r²SCAN predicts that La₅Si₂ [No. 15] has a calculated band gap Eg of 0.00 eV.
r2SCAN+U gives Na₂VO₃ [No. 62] a calculated band gap Eg of 2.00 eV.
r²SCAN gives Dy₆Co₂Ga [No. 71] (remark: 4f levels left out) a calculated band gap Eg of 0.00 eV.
HSE06 predicts that CuInCr₄S₈ [No. 216] has a calculated band gap Eg of 1.84 eV.
HSE06 predicts that C₁₀H₁₀BrClN₂OS [No. 2] has a calculated band gap Eg of 3.30 eV.
HSE06 gives WO₂(SeO₃) [No. 11] a calculated band gap Eg of 3.29 eV.
DD-RSH-CAM predicts that CaH₂CdO₂Cl₂ [No. 156] has a calculated band gap Eg of 6.71 eV.
HSE06 predicts that CaTi(SO₄)₃ [No. 161] has a calculated band gap Eg of 4.04 eV.
HSE06@PBE predicts that LaYAl₂O₆ [No. 44] (-1.6% [100] uniaxial strain) has a calculated band gap Eg of 6.03 eV.
GGA-PBEsol predicts that Sc2FeTl4Sn2 [I4/mmm] has a calculated band gap Eg of 0.00 eV.
r2SCAN+rVV10 predicts that Na₂TiSb₂Se₆ [No. 12] has a calculated band gap Eg of 0.47 eV.
HSE06 predicts that ReBr₅ [No. 2] has a calculated band gap Eg of 0.08 eV.
HSE06 predicts that Mn₂SSe₂ [No. 166] has a calculated band gap Eg of 0.00 eV.
HSE06 predicts that KFeGaF₆ [No. 15] has a calculated band gap Eg of 3.69 eV.
r²SCAN gives BaCa₂Mg₉ [No. 166] a calculated band gap Eg of 0.00 eV.
r²SCAN predicts that Cd₂Zn₃S₃Se₂ [No. 160] has a calculated band gap Eg of 1.75 eV.